DFT results

Formula  Space group  Case  Theory  Remark  Result
Im-3m W(110) on I41/amd TaBO4(110)  -  -  r²SCAN+rVV10  this method failed a lab check: work of separation  separation work 2.36 J m-2
Ca₄SbNTe  Cmcm  absolute temperature 300 K  r²SCAN+rVV10  -  a-axis lattice thermal conductivity 4.8 W/m·K; κ_L along b 2.6 W/m·K; κ_ph ∥ c 4.8 W/m·K
MgAs4O8  P-1  -  hybrid DFT (HSE06)  doubtful: it relaxed to a cell whose proportions differ from the given one's by over 8%  E_form -1.25 eV atom⁻¹
K2MgCuH5  Cmc21  -  DFT (r2SCAN)  -  energy separation between the two highest valence bands 0.06 eV
stannite Cu2HgGeS4  I-42m  -  hybrid DFT (HSE06)  -  E_form -0.41 eV atom⁻¹
zircon-type scandium vanadate  I4₁/amd  vanadium antisite on the Sc site, growth conditions most conducive to defect formation  r²SCAN with HSE06 band edges  further charges may be stable  formation energy E_f of the defect with charge +2 for a Fermi level at the top of the valence band -2.85 eV; formation energy E_f of the defect with charge +1 for a Fermi level at the top of the valence band -1.31 eV; formation energy E_f of the defect with charge 0 for a Fermi level at the top of the valence band 0.94 eV
Ru₂CaSrSi₂  P4mm  -  DFT (r2SCAN)  metallic, and in good metals electrons carry most of the heat  Pugh ratio (K/G) 1.33; longitudinal sound velocity 4.67 km/s; speed of sound (transverse waves) 2.86 km/s; mean sound velocity v_m 3.16 km/s; θ_D 338 K; κ_L,min 0.75 W/m·K
Hf2ZrSiO8  I-42m  -  DFT (PBEsol)  -  volume per atom 10.5 Å³ per atom
PdNbTi₂  P4/mmm  -  DFT (r2SCAN)  -  volume per atom 16.2 Å³ per atom
Pb₂VO₁₀Se₃  P2₁/c  -  hybrid DFT (HSE06)  -  calculated direct gap E_g^dir 3.59 eV; calculated band gap including spin-orbit coupling 3.54 eV
La₄O₄Se₂S  Amm2  -  r²SCAN+SOC  -  undoped thermopower S at 900 K with relaxation time inversely proportional to the DOS -924 μV K⁻¹
PdAu2Zn  P4mm  -  DFT (r2SCAN)  -  crystallographic density D_x 14.86 g/cm^3; mean NN distance 2.681 angstrom; average nearest-neighbor distance at the 12-coordinate Pd site 2.794 angstrom
Si₀.₃₆₃₆N₀.₁₈₁₈O₀.₄₅₄₅ glass  -  As replacing Si (As_Si), site-averaged  hybrid DFT (HSE06)  this method missed its lab check in oxides; a learned potential made the glass; HSE06 spreads holes too much in silica  vertical level position in the gap measured from E_V, charge change +1 to 0 4.78 eV; vertical charge transition level below the CBM, charge +1 to 0 0.67 eV; vertical level position in the gap measured from E_V, charge change 0 to -1 3.86 eV; vertical charge transition level below the CBM, charge 0 to -1 1.60 eV
Sn₃InY₄  Pmm2  -  DFT (r2SCAN)  -  yttrium 4d density of states at the Fermi energy per eV per yttrium atom 0.85; indium 5s density of states at the Fermi energy per eV per indium atom 0.011; indium 5p density of states at the Fermi energy per eV per indium atom 0.33; tin 5s density of states at the Fermi energy per eV per tin atom 0.006; tin 5p density of states at the Fermi energy per eV per tin atom 0.22
ZnNa₂KF₅  Immm  -  DFT (r2SCAN)  -  density-of-states mass of conduction electrons 0.55 mₑ; conduction-band effective DOS at 300 K 1e+19 per cm³; energy offset of the second conduction band from the first 3.70 eV; effective mass of holes 2.2 mₑ; m_h* (DOS) 7.0 mₑ; valence band effective density of states N_v at 300 K 4.7e+20 per cm³
BeCdGeS3O  P1  +2% biaxial strain in the (010) plane, other dimensions held  DFT (PBEsol)  -  lowest optical-branch frequency at the BZ center (negative for an imaginary mode) 81.31 cm-1; average electronic part of the relative permittivity 5.881; static refractive index n(0) averaged over directions 2.425
interface of In₀.₁₂₅Ga₀.₈₇₅As₀.₈₁₂₅Sb₀.₁₈₇₅ with In₀.₁₈₇₅Al₀.₃₁₂₅Ga₀.₅As (substrate: GaAs(001))  -  -  HSE06+SOC  -  E_c(In₀.₁₈₇₅Al₀.₃₁₂₅Ga₀.₅As) - E_c(In₀.₁₂₅Ga₀.₈₇₅As₀.₈₁₂₅Sb₀.₁₈₇₅) 0.230 eV; E_v(In₀.₁₂₅Ga₀.₈₇₅As₀.₈₁₂₅Sb₀.₁₈₇₅) - E_v(In₀.₁₈₇₅Al₀.₃₁₂₅Ga₀.₅As) 0.441 eV; calculated E_g(In₀.₁₂₅Ga₀.₈₇₅As₀.₈₁₂₅Sb₀.₁₈₇₅) 0.878 eV; calculated E_g(In₀.₁₈₇₅Al₀.₃₁₂₅Ga₀.₅As) 1.550 eV
Ti₅LaSr₄O₁₅  C2/m  -  r²SCAN+U  -  electronic density of states at the Fermi level N(E_F) 0.15 per eV per atom
Ba(BF4)(PF6)  P-62m  -  DFT (r2SCAN)  has imaginary modes  most imaginary phonon frequency -40 cm-1; maximum phonon wavenumber 1150 cm-1; highest LO phonon frequency at Γ 1134 cm-1
InTi₂  P3̄m1  (112̄0) facet  DFT (r2SCAN)  -  surface energy 1.56 J m-2
cadmium germanium nitride  -  (010)-oriented film, thickness: approx. 14 Å, indexing: ordered cell, substitution: Zn for outermost Cd  HISS  -  calculated band gap 2.94 eV
Cd₂Tl₃I₇  Pbam  -  r²SCAN+rVV10  -  pressure coefficient of the band gap dE_g/dP -141 meV/GPa; calculated slope of E_g versus the natural logarithm of volume 2.40 eV; calculated rate of change of the minimum vertical gap with the natural logarithm of volume 1.34 eV; hydrostatic bulk modulus 17.0 GPa
Cu₂Ni₂Ti  Immm  -  DFT (r2SCAN)  -  V_zz at the Ti nucleus -1.56 ×10²¹ V/m²; Ti quadrupolar asymmetry parameter η_Q 0.72; absolute value of eQV_zz/h at the titanium nucleus 9.32 MHz; highest NQR transition frequency for Ti 1.89 MHz; V_zz at the Ni nucleus -5.16 ×10²¹ V/m²; Ni quadrupolar asymmetry parameter η_Q 0.07
SnNiCaGe₂  I4mm  -  SCAN  -  density of electronic states g(E) within roughly 0.4 eV on either side of the Fermi level 0.338 states/eV per atom
Ca₃NTe  Pm3̄m  -  DFT (r2SCAN)  -  calcium 3d density of states at the Fermi energy per eV per calcium atom 0.36; nitrogen 2p density of states at the Fermi energy per eV per nitrogen atom 0.010; tellurium 5s density of states at the Fermi energy per eV per tellurium atom 0.060; tellurium 5p density of states at the Fermi energy per eV per tellurium atom 0.039
Pd₅LaCaAs₂  P4/mmm  -  DFT (r2SCAN)  -  calcium 3d density of states at the Fermi energy per eV per calcium atom 0.094; lanthanum 5d density of states at the Fermi energy per eV per lanthanum atom 0.27; lanthanum 4f density of states at the Fermi energy per eV per lanthanum atom 0.039; palladium 4d density of states at the Fermi energy per eV per palladium atom 0.16; arsenic 4s density of states at the Fermi energy per eV per arsenic atom 0.034; arsenic 4p density of states at the Fermi energy per eV per arsenic atom 0.22
ScVO₄(110) covered by hexagonal NbN(101̄0)  -  -  r²SCAN+rVV10  this method failed a lab check: work of separation  separation work 1.10 J m-2
Ru₆ZrHf₅  Cmmm  neutral Hf vacancy (V_Hf) (site 1 of 3), 36-atom cell, μ_i = μ_i(pure element)  hybrid DFT (HSE06)  doubtful: it includes the strain energy of another functional's geometry  E_form 4.55 eV
C₂₄H₂₈B₂CaN₁₆O₂  P1̄  (011) facet, terminated by H (out of C₂H₂N), with CHN (out of C₃H₃N), a half-occupied layer of C₂N₂, C₂H₂ (out of C₃H₃N), H, H, C₂H₂, C₂HN (out of C₂H₂N) and N beneath, from the bulk band edges  hybrid DFT (HSE06)  -  surface electron affinity 1.56 eV
Ga₃Se₂S  P3m1  +1.5% equibiaxial strain in (0001)  PET-OMAD-S+D3(BJ) (machine-learned potential)  -  E(ε) − E(0) 3.712 meV atom⁻¹; ⟨σ_∥⟩ (tension positive) 1.764 GPa
Bi₃Te₄  C2/m  -  r²SCAN+rVV10  -  DOS at E_F with SOC 0.50 per eV per atom
Ti₂O₉P₂  P1̄  Nb replacing Ti (Nb_Ti), 2i position, fractional coordinates 0.28, 0.77, 0.15  hybrid DFT (HSE06)  further charges may be stable  E(0/+1) - E_VBM 3.88 eV; E_CBM - E(0/+1) 0.92 eV